First-principles data

## Ba₃O₅Sc₂Te [P4/mmm]
r2SCAN, harmonic, at constant volume results
isochoric heat capacity at 298 K from r2SCAN harmonic lattice dynamics: 238 J/(mol K)

## BaO₃ [Aea2]
r2SCAN, harmonic, at constant volume results
isochoric heat capacity at 298 K from r2SCAN harmonic lattice dynamics: 80.4 J/(mol K)

## B₄Ta₂Zr [Immm]
r2SCAN, harmonic, at constant volume results
isochoric heat capacity at 298 K from r2SCAN harmonic lattice dynamics: 121.8 J/(mol K)

## La₅Sb₄Te [Immm]
r2SCAN+rVV10, harmonic, at constant volume results
isochoric heat capacity at 298 K from r2SCAN harmonic lattice dynamics: 244 J/(mol K)

## LuAlO3 [Pnma]
r2SCAN, harmonic, at constant volume results
isochoric heat capacity at 298 K from r2SCAN harmonic lattice dynamics: 90.0 J/(mol K)

## MgO [Fm3̄m]
r2SCAN, harmonic, at constant volume results
isochoric heat capacity at 298 K from r2SCAN harmonic lattice dynamics: 36.6 J/(mol K)
measured: heat capacity 37.8 J/(mol K)

## ordered Mg₀.₅Zn₀.₅Se [Pmn2₁]
r2SCAN+rVV10, harmonic, at constant volume results
isochoric heat capacity at 298 K from r2SCAN harmonic lattice dynamics: 46.4 J/(mol K)

## BeHgS₂ [I4̄2d]
r2SCAN+rVV10, harmonic, at constant volume results
isochoric heat capacity at 298 K from r2SCAN harmonic lattice dynamics: 84.0 J/(mol K)

## Li₂PdSi [F4̄3m]
r2SCAN, harmonic, at constant volume results
isochoric heat capacity at 298 K from r2SCAN harmonic lattice dynamics: 84.4 J/(mol K)

## BaS9 [P1], element: Ba
r2SCAN, harmonic, at constant volume results
isochoric heat capacity at 298 K from r2SCAN harmonic lattice dynamics: 222 J/(mol K)

## GaLuN₂ [Pna2₁]
r2SCAN, harmonic, at constant volume results
isochoric heat capacity at 298 K from r2SCAN harmonic lattice dynamics: 76.0 J/(mol K)

## Al₅Au₃Y₂ [Cmc2₁], element: Al
r2SCAN, harmonic, at constant volume results
isochoric heat capacity at 298 K from r2SCAN harmonic lattice dynamics: 231 J/(mol K)

## ordered Mg₀.₁₂₅Zn₀.₈₇₅Se [C2]
r2SCAN, harmonic, at constant volume results
isochoric heat capacity at 298 K from r2SCAN harmonic lattice dynamics: 47.2 J/(mol K)

## AlCu₆Zn₂ [Immm]
r2SCAN, harmonic, at constant volume results
isochoric heat capacity at 298 K from r2SCAN harmonic lattice dynamics: 211.5 J/(mol K)

## FeSi-type RuSi [P213]
r2SCAN, harmonic, at constant volume results
isochoric heat capacity at 298 K from r2SCAN harmonic lattice dynamics: 42.8 J/(mol K)

## In₄PtSr [Cmcm]
r2SCAN+rVV10, harmonic, at constant volume results
isochoric heat capacity at 298 K from r2SCAN harmonic lattice dynamics: 146.4 J/(mol K)

## CaMgSr [P4/nmm]
r2SCAN+rVV10, harmonic, at constant volume results
isochoric heat capacity at 298 K from r2SCAN harmonic lattice dynamics: 72.6 J/(mol K)

## Cu₂NiO₃ [I4/mmm]
r2SCAN, harmonic, at constant volume results
isochoric heat capacity at 298 K from r2SCAN harmonic lattice dynamics: 126.6 J/(mol K)

## InSb₂Se₄Te₂Tl₃ [P3̄m1]
r2SCAN, harmonic, at constant volume results
isochoric heat capacity at 298 K from r2SCAN harmonic lattice dynamics: 294 J/(mol K)

## Ga₃Mn₅ [Cmmm]
r2SCAN, harmonic, at constant volume results
isochoric heat capacity at 298 K from r2SCAN harmonic lattice dynamics: 188.0 J/(mol K)

## Co₃Ge₂Mn [P3̄m1]
r2SCAN, harmonic, at constant volume results
isochoric heat capacity at 298 K from r2SCAN harmonic lattice dynamics: 138.0 J/(mol K)

## C₂GeHf₃ [P6₃/mmc]
r2SCAN, harmonic, at constant volume results
isochoric heat capacity at 298 K from r2SCAN harmonic lattice dynamics: 122.4 J/(mol K)

## GeHf₂O₁₂Ti₃ [P1̄]
r2SCAN, harmonic, at constant volume results
isochoric heat capacity at 298 K from r2SCAN harmonic lattice dynamics: 328 J/(mol K)

## In5S7 [C2/m]
r2SCAN, harmonic, at constant volume results
isochoric heat capacity at 298 K from r2SCAN harmonic lattice dynamics: 280 J/(mol K)

## hexagonal Mn5Si3 [P63/mcm]
r2SCAN, harmonic, at constant volume results
isochoric heat capacity at 298 K from r2SCAN harmonic lattice dynamics: 174.4 J/(mol K)
measured: heat capacity 195.49 J/(mol K) (298.15 K)

## InN₃Sc₄ [P6₃/mmc]
r2SCAN, harmonic, at constant volume results
isochoric heat capacity at 298 K from r2SCAN harmonic lattice dynamics: 160.0 J/(mol K)

## Ba2Ta2O7 [Cmcm]
r2SCAN, harmonic, at constant volume results
isochoric heat capacity at 298 K from r2SCAN harmonic lattice dynamics: 219 J/(mol K)

## AcAlO3 [Pm-3m]
r2SCAN, harmonic, at constant volume results
isochoric heat capacity at 298 K from r2SCAN harmonic lattice dynamics: 95.5 J/(mol K)

## BaMo₂O₁₂P₂ [P2₁/c], element: Ba
r2SCAN, harmonic, at constant volume results
isochoric heat capacity at 298 K from r2SCAN harmonic lattice dynamics: 286 J/(mol K)

## F₆PdZn [R3̄]
r2SCAN, harmonic, at constant volume results
isochoric heat capacity at 298 K from r2SCAN harmonic lattice dynamics: 163.2 J/(mol K)

## HfP₂Sr [R3̄m]
r2SCAN, harmonic, at constant volume results
isochoric heat capacity at 298 K from r2SCAN harmonic lattice dynamics: 92.0 J/(mol K)

## CoMoSi [Pnma]
r2SCAN, harmonic, at constant volume results
isochoric heat capacity at 298 K from r2SCAN harmonic lattice dynamics: 64.2 J/(mol K)